Simulation summary

With PET-MAD-S 1.6 (machine-learned potential), we obtain for Si3C2Sn (Cm) a volume of the unit cell of 188.1 Å³ and a number of atoms in the cell of 12.